Simulation summary

| Crystal | Symmetry | Functional | Result |
|---|---|---|---|
| RbSr₃BiO₆ | R3̄c | DFT-r2SCAN | unit-cell volume (hexagonal axes) 1087 Å³; number of atoms in the cell 66 |
| ZnAl₂Si₂ | Pmma | DFT-r2SCAN | volume of the conventional unit cell (Z = 16) 1389 Å³ |
| CuGeO₂ | P3m1 | DFT (LDA) | unit cell volume (Z = 1) 49.01 Å³; volume per atom 12.25 Å³ |
| Ba₂TlPCl₂ | P6̄m2 | MACE-MPA-0 (machine-learned potential) | unit cell volume (6 atoms) 216.9 Å³ |
| HfPt5 | F-43m | DFT-r2SCAN | unit cell volume (Z = 4) 397.7 Å³ |
| rock-salt YS | Fm-3m | DFT-r2SCAN | unit cell volume (8 atoms) 168.8 Å³; volume per atom 21.10 Å³ |
| SrZn₂As₂ | P3̄m1 | DFT-r2SCAN | unit cell volume 111.8 Å³; number of atoms in the cell 5 |
| alpha-VIr | - | r²SCAN-L | unit cell volume 110.2 Å³; number of atoms in the cell 8; volume per atom 13.77 Å³ |
| Nb₄P₄SeS₃ | C2 | PET-MAD-S 1.6 (machine-learned potential) | unit cell volume 397.8 Å³; number of formula units Z 2 |
| Zr₆CON | P4₂nm | DFT-r2SCAN | conventional cell volume (18 atoms) 295.0 Å³ |
| YNbO4 | P-4m2 | DFT-PBE | unit-cell volume (6 atoms) 70.38 Å³ |
| beta-TiIr | Pm3̄m | DFT-HSE06 | volume of the conventional unit cell (2 atoms) 29.60 Å³ |
| Tl2Ti2GeMoO10 | Pna21 | r²SCAN+U | unit cell volume (64 atoms) 1008 Å³ |
| SrCaPt | F4̄3m | DFT-PBEsol | cell volume V (12 atoms) 354.7 Å³ |
| MgGa₂Se₃Te | C2 | DFT-r2SCAN | conventional cell volume (28 atoms) 764.2 Å³ |
| Sc₆PS₅ | C2/m | DFT-r2SCAN | cell volume V (24 atoms) 430.3 Å³ |